{"formula": "Sr2FeTaO6", "sg": "P4/mmm", "xc": "MACE-MPA-0 (machine-learned potential)", "cell volume (Z = 1) [Å³]": 131.3}
{"formula": "monoclinic Sn3Zr4Hf2C3", "sg": "C2/c", "xc": "DFT (r2SCAN)", "unit-cell volume [Å³]": 855.8, "number of formula units Z": 4}
{"formula": "hexagonal RhLi2P", "sg": "P6_3/mmc", "xc": "DFT (r2SCAN)", "unit cell volume [Å³]": 110.5, "number of atoms in the cell": 8, "volume per atom [Å³]": 13.81}
{"formula": "beta-Na2S2", "sg": "P63/mmc", "xc": "revPBE", "cell volume (Z = 2) [Å³]": 192.2, "volume per atom [Å³]": 24.03}
{"formula": "rhombohedral Sn2SSe", "sg": "R-3m", "xc": "LAK", "volume of the conventional unit cell (hexagonal axes) [Å³]": 333.4, "number of formula units Z": 3}
{"formula": "tetragonal ZnLaSr4", "sg": "P4/mmm", "xc": "DFT-PBEsol", "unit cell volume [Å³]": 238.9, "number of formula units Z": 1, "volume per atom [Å³]": 39.82}
{"formula": "cubic AlAgLi2", "sg": "F-43m", "xc": "DFT (r2SCAN)", "unit cell volume (16 atoms) [Å³]": 246.7}
{"formula": "ScTiAu4Al2", "sg": "P4/mmm", "xc": "r²SCAN+rVV10", "volume of the unit cell (8 atoms) [Å³]": 134.6, "volume per atom [Å³]": 16.82}
{"formula": "monoclinic WTiO4", "sg": "C2/m", "xc": "PET-OMAD-S+D3(BJ) (machine-learned potential)", "unit-cell volume [Å³]": 288.8, "number of atoms in the cell": 24, "volume per atom [Å³]": 12.03}
{"formula": "cubic CuAg3I4", "sg": "P-43m", "xc": "GFN1-xTB (tight binding)", "volume of the unit cell (8 atoms) [Å³]": 274.0}
{"formula": "orthorhombic Al3Zr2", "sg": "Fdd2", "xc": "MACE-MPA-0 (machine-learned potential)", "unit-cell volume [Å³]": 744.4, "number of atoms in the cell": 40}
{"formula": "LaGaTe2", "sg": "Cmcm", "xc": "r²SCAN+rVV10", "unit cell volume (Z = 4) [Å³]": 525.0}
{"formula": "rhombohedral PbRbI3", "sg": "R-3c", "xc": "DFT-PBEsol", "unit cell volume (hexagonal axes, Z = 6) [Å³]": 1379}
{"formula": "tetragonal P2O2S", "sg": "I4/mmm", "xc": "DFT-PBEsol", "cell volume V (Z = 2) [Å³]": 113.6, "volume per atom [Å³]": 11.36}
{"formula": "cubic CuRuTaMg", "sg": "F-43m", "xc": "vdW-DF3-opt2", "unit cell volume [Å³]": 239.0, "number of atoms in the cell": 16}
{"formula": "Ge5AsTe4", "sg": "I4/mmm", "xc": "r²SCAN+rVV10", "volume of the conventional unit cell (Z = 2) [Å³]": 495.2}
{"formula": "monoclinic AgNCO", "sg": "P2_1/m", "xc": "r²SCAN+D3(BJ)", "unit cell volume (8 atoms) [Å³]": 112.7}
{"formula": "trigonal HfSeS", "sg": "P3m1", "xc": "r²SCAN+D4", "unit cell volume (3 atoms) [Å³]": 72.72}
{"formula": "orthorhombic SnPd2Y", "sg": "Pnma", "xc": "DFT (r2SCAN)", "volume of the unit cell (Z = 4) [Å³]": 328.6}
{"formula": "hexagonal CdSnSe2", "sg": "P6_3mc", "xc": "sX-LDA", "conventional cell volume [Å³]": 239.4, "number of formula units Z": 2, "volume per atom [Å³]": 29.92}
{"formula": "monoclinic GeIr2O7", "sg": "P2_1/c", "xc": "r²SCAN+rVV10", "volume of the conventional unit cell [Å³]": 846.4, "number of atoms in the cell": 80}
{"formula": "MgGaAlS4", "sg": "I-4", "xc": "r²SCAN+rVV10", "unit cell volume [Å³]": 305.2, "number of atoms in the cell": 14}
{"formula": "Ag2VO4", "sg": "C2/m", "xc": "r²SCAN+U", "volume of the unit cell (28 atoms) [Å³]": 369.0, "volume per atom [Å³]": 13.18}
{"formula": "orthorhombic Rh2Sc7S2", "sg": "Imm2", "xc": "DFT (r2SCAN)", "cell volume (Z = 2) [Å³]": 423.7}